## MnFePd6 in P4/mmm
PET-OMat-S (machine-learned potential) results
unit cell volume (Z = 1): 119.0 Å³

## Li₄NiZn₃ intermetallic in #123
DFT-r2SCAN results
unit cell volume: 107.0 Å³
number of formula units Z: 1

## zinc peroxide (ZnO₂) in #205
DFT-r2SCAN results
unit cell volume: 116.4 Å³
number of formula units Z: 4
volume per atom: 9.697 Å³

## yttrium cobalt gold carbide Y₂CoAuC in #65
DFT-PBEsol results
unit cell volume (Z = 2): 175.6 Å³

## MnAl₃ intermetallic in #136
PET-OMat-S (machine-learned potential) results
unit cell volume: 259.0 Å³
number of formula units Z: 4

## sodium lead plutonium chloride NaPb₂PuCl₈ in #10
r²SCAN+rVV10 results
unit cell volume (Z = 1): 358.7 Å³

## KB6 in Pm-3m
r²SCAN-L results
unit cell volume (Z = 1): 74.48 Å³

## Co₃Ga₄ intermetallic in #123
DFT-r2SCAN results
unit cell volume (Z = 1): 90.79 Å³

## Y₂O₂(O₂) in #12
DFT-HSE06 results
unit cell volume: 153.7 Å³
number of atoms in the cell: 12

## La₄Te₃SeS₂ in #6
DFT (LDA) results
unit cell volume: 326.8 Å³
number of atoms in the cell: 10

## calcium zinc germanide CaZnGe in #194
DFT-r2SCAN results
unit cell volume: 129.7 Å³
number of formula units Z: 2

## zinc selenide (ZnSe) in #160
Stillinger-Weber (force field) results
unit cell volume (hexagonal axes): 683.2 Å³
number of formula units Z: 15

## In₃GaSe₃S in #1
rev-vdW-DF2 results
unit cell volume: 222.4 Å³
number of formula units Z: 1

## Hf₃H₂S₂ in #142
DFT-r2SCAN results
unit cell volume (56 atoms): 757.7 Å³

## LuSbP in #5
DFT-PBEsol results
unit cell volume (Z = 8): 524.9 Å³

## TaRuBe in P-62m
DFT-r2SCAN results
unit cell volume (9 atoms): 116.1 Å³

## h-BN in P63/mmc
rev-vdW-DF2 results
unit cell volume (4 atoms): 35.95 Å³

## ScNbSe4 in P-6m2
optB88-vdW results
unit cell volume: 143.2 Å³
number of atoms in the cell: 6
volume per atom: 23.87 Å³

## Pr₄Ni₃Zn intermetallic in #25
DFT-r2SCAN results
unit cell volume: 186.2 Å³
number of formula units Z: 1

## lanthanum rhodium nickel antimonide La₄RhNi₆Sb₆ in #229
DFT-PBE results
unit cell volume (Z = 2): 701.4 Å³

## Ga6P3SbAs2 in Cm
r²SCAN+rVV10 results
unit cell volume (24 atoms): 531.6 Å³

## hafnium tin oxide Hf₃SnO₈ in #2
r²SCAN+rVV10 results
unit cell volume (24 atoms): 277.2 Å³

## LaYO₂(CN₂) in #11
r²SCAN+rVV10 results
unit cell volume: 211.0 Å³
number of atoms in the cell: 14
volume per atom: 15.07 Å³

## Sn₂GeO₆ in #58
r²SCAN+rVV10 results
unit cell volume: 199.1 Å³
number of atoms in the cell: 18

## wurtzite aluminum arsenide in #186
DFT-r2SCAN results
unit cell volume (Z = 2): 91.55 Å³

## Ti2NiPtAl10 in I4/mmm
DFT-HSE06 results
unit cell volume (Z = 2): 441.3 Å³
volume per atom: 15.76 Å³

## vanadium telluride V₂Te in #129
vdW-DF3-opt1 results
unit cell volume (6 atoms): 107.6 Å³

## Ga3AlSb4 in R3m
RPBE results
unit cell volume (hexagonal axes, 24 atoms): 753.5 Å³

## hafnium tin oxide HfSnO₄ in #88
vdW-DF-cx results
unit cell volume: 275.1 Å³
number of formula units Z: 4

## Nb₂WCN₂ in #187
DFT-PBEsol results
unit cell volume: 63.71 Å³
number of atoms in the cell: 6

## lithium oxide (Li₂O) in #225
rigid-ion Morse (force field) results
unit cell volume: 98.82 Å³
number of formula units Z: 4
volume per atom: 8.235 Å³

## PbSi₆C₇ in #119
GFN1-xTB (tight binding) results
unit cell volume (28 atoms): 335.5 Å³